Simulation summary

| Compound | Space group | Theory | Electronic specific heat coefficient [mJ/(mol K²)] |
|---|---|---|---|
| L11 PtCo | R-3m | PBEsol+DMFT | 88.82 |
| HfNb3Co8Ru4 | Pm-3m | PBEsol+DMFT | 223.8 |